Calculated properties

C$_{10}$H$_{14}$O$_{5}$ (P$\bar{1}$, no. 2) | r2SCAN+rVV10 | elastic constant C$_{24}$ 2.6 GPa | elastic constant C$_{25}$ -2.0 GPa | elastic constant C$_{26}$ 2.0 GPa | elastic constant C$_{34}$ 1.3 GPa | elastic constant C$_{35}$ -1.4 GPa | elastic constant C$_{36}$ -0.8 GPa